* tetragonal PbIn2TlBa [I-4m2, #119]: r2SCAN conventional cell volume 326.0 Å³, number of atoms in the cell 10
* trigonal Al2BiLaO6 [P-3m1, #164]: r2SCAN conventional cell volume (Z = 1) 131.8 Å³, volume per atom 13.18 Å³
* 3R-tungsten(IV) selenide: GFN1-xTB (tight binding) (remark: doubtful: it relaxed to a cell whose proportions differ from the given one's by over 8%) conventional cell volume (hexagonal axes, 9 atoms) 168.7 Å³
* tetragonal GaCo6V [P4/mmm, #123]: r2SCAN conventional cell volume (Z = 1) 90.32 Å³
* orthorhombic Ir5Nb2Ta2 [Immm, #71]: PET-OMat-S (machine-learned potential) conventional cell volume (18 atoms) 290.2 Å³
* orthorhombic La6GeSb2 [Amm2, #38]: r2SCAN conventional cell volume (Z = 2) 576.1 Å³
* B2 titanium nickelide: r2SCAN conventional cell volume (Z = 1) 26.75 Å³
* rhombohedral Zn4SSe3 [R3m, #160]: PBEsol conventional cell volume (hexagonal axes) 517.0 Å³, number of formula units Z 3, volume per atom 21.54 Å³
* orthorhombic ZnRh2B [Cmcm, #63]: r2SCAN conventional cell volume (16 atoms) 189.1 Å³, volume per atom 11.82 Å³
* orthorhombic MgSnSe2 [Pmc21, #26]: r2SCAN conventional cell volume (Z = 2) 258.0 Å³
* NaTaW3O12 [R-3c]: HSE06 conventional cell volume (hexagonal axes, Z = 6) 1643 Å³
* tetragonal Al44ThLiSi14 [P4/m, #83]: r2SCAN conventional cell volume (60 atoms) 951.0 Å³
* trigonal W2TaTi [P-3m1, #164]: PBEsol conventional cell volume (12 atoms) 193.3 Å³
* trigonal Eu2O2Te [P-3m1, #164]: MACE-MPA-0 (machine-learned potential) conventional cell volume (5 atoms) 107.8 Å³, volume per atom 21.55 Å³
* triclinic TiPtF4 [P-1, #2]: r2SCAN+U conventional cell volume (Z = 12) 927.4 Å³
* hexagonal InRuMg2 [P63/mmc, #194]: PBEsol conventional cell volume 152.6 Å³, number of atoms in the cell 8